FeZn<sub>3</sub> (Pm-3m) was studied in r²SCAN, where its colour CIELAB (L*) equals 75, its colour CIELAB (a*) equals -1, its colour CIELAB (b*) equals 1 and its colour CIELAB (C*) equals 1.
Within r²SCAN, HfAu<sub>5</sub> (Cmmm) is found to have a colour CIELAB (L*) of 74, a colour CIELAB (a*) of 5, a colour CIELAB (b*) of 5 and a colour CIELAB (C*) of 7.